DFT results

TaHf₃C₄ (Pmmm)
functional: r²SCAN
remark: without LO-TO splitting
top zone-centre optical mode: 689 cm^-1

TiMnNiAl (F-43m)
functional: r²SCAN
remark: without LO-TO splitting
top zone-centre optical mode: 349 cm^-1

LaBS3 (P21/m)
functional: r²SCAN
remark: without LO-TO splitting
top zone-centre optical mode: 868 cm^-1

AuCs₂I (R3m)
functional: GGA-PBEsol
remark: without LO-TO splitting
top zone-centre optical mode: 68 cm^-1

SnScMg₂ (P4/mmm), pressurized to 4 GPa
functional: HISS
remark: without LO-TO splitting
top zone-centre optical mode: 304 cm^-1

Mo₂Ti₃ (R-3m), +2% (0001) biaxial strain, out-of-plane dimension fixed
functional: r²SCAN
remark: without LO-TO splitting
top zone-centre optical mode: 241 cm^-1

MoBiN₃ (Cmcm)
functional: r²SCAN
remark: without LO-TO splitting
top zone-centre optical mode: 893 cm^-1

AuCu2SbS4 (I-42m), -1% uniaxial strain along [001]
functional: r²SCAN
remark: doubtful: the cell may not be fully relaxed; without LO-TO splitting
top zone-centre optical mode: 322 cm^-1

ZrIn2Zn (I4/mmm)
functional: GGA-PBEsol
remark: without LO-TO splitting
top zone-centre optical mode: 184 cm^-1

Ta₂Sr₃Li₆O₁₁ (Pmma)
functional: r²SCAN
remark: without LO-TO splitting
top zone-centre optical mode: 805 cm^-1

Ti₃Zr₃Si₂P (P-62m)
functional: PET-OMat-S (machine-learned potential)
remark: without LO-TO splitting
top zone-centre optical mode: 404 cm^-1

C₉H₆N₁₂S₄Zn₄ (R3m)
functional: r²SCAN+rVV10
remark: without LO-TO splitting
top zone-centre optical mode: 3251 cm^-1

IrZnF₆ (P-31c)
functional: r²SCAN
remark: without LO-TO splitting
top zone-centre optical mode: 648 cm^-1

OsCs₂O₂Br₄ (C2/m)
functional: HSE
remark: without LO-TO splitting
top zone-centre optical mode: 1000 cm^-1

AuNbZr₂ (P4/mmm)
functional: MACE-MPA-0 (machine-learned potential)
remark: without LO-TO splitting
top zone-centre optical mode: 160 cm^-1

Mg₂Si₂GeO₈ (C2)
functional: GGA-PBEsol
remark: without LO-TO splitting
top zone-centre optical mode: 768 cm^-1

CuBe₅ (F-43m)
functional: LDA
remark: without LO-TO splitting
top zone-centre optical mode: 972 cm^-1

YNiHgGe2 (I-4m2), +1.5% biaxial strain in the (001) plane
functional: HISS
remark: without LO-TO splitting
top zone-centre optical mode: 289 cm^-1

Al₃Sc₂La (P4/mmm)
functional: HSE
remark: without LO-TO splitting
top zone-centre optical mode: 274 cm^-1

Cu₂TiMg (P4/mmm)
functional: PET-OMat-S (machine-learned potential)
remark: without LO-TO splitting
top zone-centre optical mode: 263 cm^-1

Zr₃C₂N (I4/mmm)
functional: HISS
remark: without LO-TO splitting
top zone-centre optical mode: 635 cm^-1

Ni₂PdMoGe₂ (P4mm), [001] axis strained by -1.5%, remaining dimensions unchanged
functional: r²SCAN
remark: without LO-TO splitting
top zone-centre optical mode: 292 cm^-1

Cd₄S₃Te (Cm), uniaxial strain ∥ [100]: -1%
functional: r²SCAN
remark: without LO-TO splitting
top zone-centre optical mode: 279 cm^-1

Tl2Ti(IO3)6 (R-3)
functional: r²SCAN
remark: without LO-TO splitting
top zone-centre optical mode: 842 cm^-1

C4H3Cl4O4Rb (P-1)
functional: r²SCAN+rVV10
remark: without LO-TO splitting
top zone-centre optical mode: 3134 cm^-1

In₂Ti₆O (Fm-3m)
functional: PET-OMAD-S (machine-learned potential)
remark: without LO-TO splitting
top zone-centre optical mode: 469 cm^-1

HgGeF₆ (R-3)
functional: r²SCAN
remark: without LO-TO splitting
top zone-centre optical mode: 633 cm^-1

Cd2HgZnS4 (R3m), +3% uniaxial strain along [1-100], other dimensions held
functional: PET-OMat-S (machine-learned potential)
remark: without LO-TO splitting
top zone-centre optical mode: 293 cm^-1

BiY₆O₁₂ (R-3), under biaxial strain of -3% in the (11-20) plane
functional: MACE-MPA-0 (machine-learned potential)
remark: without LO-TO splitting
top zone-centre optical mode: 635 cm^-1

NbWO5 (C2/c)
functional: r²SCAN+U
remark: has imaginary modes; without LO-TO splitting
top zone-centre optical mode: 940 cm^-1

hafnium(IV) carbide (Fm-3m), at the lattice parameters of TiC
functional: GGA-PBEsol
remark: without LO-TO splitting
top zone-centre optical mode: 650 cm^-1

magnesium telluride (F-43m)
functional: GGA-PBEsol
remark: without LO-TO splitting
top zone-centre optical mode: 238 cm^-1
experimental value: MgTe (phase not stated): zone-centre TO phonon = 235 cm⁻¹ (300 K, Raman spectroscopy)